Computed values

With GGA-PBE, we obtain for As1 Fe2 I1 Zr2 [R3m] a cell volume V (hexagonal axes, Z = 3) of 321.7 Å³.

Calculations on O1 Zr2 [P312] with r²SCAN yield a cell volume V of 288.5 Å³ and a number of atoms in the cell of 18.

With r²SCAN, we obtain for K5 O6 Re1 [C2/m] a cell volume V (Z = 2) of 396.5 Å³.

With r²SCAN, we obtain for Zn3MoO5 [P1] a cell volume V (Z = 6) of 654.5 Å³.

Calculations on Ge1 Hf1 O4 [C222_1] with SevenNet-l3i5 (machine-learned potential) yield a cell volume V of 614.5 Å³ and a number of atoms in the cell of 24.

With r²SCAN, we obtain for Al2 As1 N1 [P4/mmm] a cell volume V (Z = 1) of 54.05 Å³.

Calculations on MgAu2Sn3 [Pn-3m] with r²SCAN yield a cell volume V (Z = 2) of 284.4 Å³.

With LDA, we obtain for tetragonal GeS2 [I-42d] (remark: doubtful: it relaxed to a cell whose proportions differ from the given one's by over 8%) a cell volume V of 259.8 Å³ and a number of formula units Z of 4.

Calculations on Ge3 N8 Si3 [R3] with PET-OMat-S+D3(BJ) (machine-learned potential) yield a cell volume V (hexagonal axes, 42 atoms) of 440.3 Å³.

Calculations on Ge1 Sb1 Ti1 [P4/nmm] with r²SCAN yield a cell volume V of 112.9 Å³ and a number of formula units Z of 2.

With rev-vdW-DF2, we obtain for SrSbSe2F [P4/nmm] a cell volume V (Z = 2) of 242.0 Å³.

Calculations on C1 Ge1 Si1 [Cm] with GGA-PBEsol yield a cell volume V (12 atoms) of 168.6 Å³.